## WCoNi2 (I4/mmm, tetragonal)
PBEsol results
unit cell volume (8 atoms): 91.15 Å³

## Cr3ZnC (R-3m, rhombohedral)
r2SCAN results
unit cell volume (hexagonal axes): 187.3 Å³
number of formula units Z: 3

## KRbF4 (Cmmm, orthorhombic)
HSE06 results
unit cell volume (12 atoms): 222.4 Å³
volume per atom: 18.53 Å³

## 1T-PdSe2 (P-3m1)
r2SCAN results
unit cell volume: 61.53 Å³
number of formula units Z: 1

## MnNb2O6 (Pbcn)
PBEsol results
unit cell volume (Z = 4): 410.8 Å³

## Cs2K2BeBi2 (R3m, rhombohedral)
r2SCAN results
unit cell volume (hexagonal axes): 1016 Å³
number of formula units Z: 3
volume per atom: 48.40 Å³

## Mg3NH3 (Pm-3m, cubic)
PET-MAD-S 1.6 (machine-learned potential) results
unit cell volume: 72.73 Å³
number of atoms in the cell: 7

## La2NiCoO6 (P21/c, monoclinic)
r2SCAN results
unit cell volume (20 atoms): 223.8 Å³
volume per atom: 11.19 Å³

## Cd3ZnTe2Se2 (P1, triclinic)
PBEsol results
unit cell volume (8 atoms): 235.6 Å³
volume per atom: 29.45 Å³

## BaSrHfZrO6 (Pmmm, orthorhombic)
PBE results
unit cell volume (10 atoms): 146.5 Å³
volume per atom: 14.65 Å³

## Suzuki-type Li6MgBr8 (Fm-3m)
HSE06 results
unit cell volume (60 atoms): 1333 Å³

## CdSnBi2 (I-42d, tetragonal)
r2SCAN results
unit cell volume: 612.2 Å³
number of atoms in the cell: 16

## LuTaN2F2 (P-4m2, tetragonal)
PBE results
unit cell volume: 72.73 Å³
number of formula units Z: 1

## MnFe2Ga (P4/mmm)
PBEsol results
unit cell volume (Z = 1): 46.21 Å³
volume per atom: 11.55 Å³

## Rh5Au (P4/mmm, tetragonal)
PET-OMat-S (machine-learned potential) results
unit cell volume (Z = 1): 88.18 Å³
volume per atom: 14.70 Å³

## Ta4NiAl11 (C222, orthorhombic)
EAM (force field) results
remark: doubtful: it relaxed to a cell whose proportions differ from the given one's by over 8%
unit cell volume (Z = 2): 560.9 Å³
volume per atom: 17.53 Å³

## Sr2TiSnO6 (I4/m, tetragonal)
PBE results
unit cell volume: 258.7 Å³
number of atoms in the cell: 20
volume per atom: 12.94 Å³

## KB6 (potassium hexaboride) (Pm-3m, cubic)
r2SCAN results
unit cell volume (7 atoms): 74.76 Å³
volume per atom: 10.68 Å³

## Sc2FeSe4 (Fd-3m, cubic)
PBE results
unit cell volume: 1339 Å³
number of atoms in the cell: 56
volume per atom: 23.90 Å³

## BaMg4Pt (Cmcm)
r2SCAN+rVV10 results
unit cell volume: 621.1 Å³
number of formula units Z: 4
volume per atom: 25.88 Å³

## rock-salt indium phosphide (Fm-3m, cubic)
r2SCAN results
unit cell volume (Z = 4): 165.8 Å³

## Ni2Sn (P63/mmc, hexagonal)
PBEsol results
unit cell volume: 80.74 Å³
number of atoms in the cell: 6

## SrFeO2Cl (Cmcm, orthorhombic)
r2SCAN+U results
unit cell volume (20 atoms): 315.6 Å³

## PbI2 (lead(II) iodide) (Pnnm, orthorhombic)
r2SCAN+rVV10 results
unit cell volume: 262.1 Å³
number of atoms in the cell: 6
volume per atom: 43.69 Å³